F1 K2 Rb1 Te1 (No. 123) by r2SCAN+rVV10 => CBM effective mass 0.31 m_e
BaGa2Al (Pnma) by r²SCAN => Ba 5p PDOS per atom integrated over occupied states 5.9, occupied Ba 5p band center relative to the Fermi level -13.55 eV, Ga 4s PDOS per atom integrated over occupied states 1.2, occupied Ga 4s band center relative to the Fermi level -6.26 eV, Ga 4p PDOS per atom integrated over occupied states 2.5, occupied Ga 4p band center relative to the Fermi level -2.49 eV
C6 Si5 W1 (No. 156) by GFN1-xTB (tight binding) => minimum optical phonon frequency ω_min at the Γ point (imaginary modes negative) 67.12 1/cm
Cl1 I1 Sr1 (No. 11) by r2SCAN+rVV10 => energy above hull (E_hull) 64 meV atom⁻¹, atomization energy per atom 3.98 eV per atom, crystal density 3.74 g cm⁻³, formation energy per atom including spin-orbit coupling -2.398 eV per atom [measured: Cl1 I1 Sr1 (phase not stated): density = 4.1 g/cm³ (Eu2+-doped)]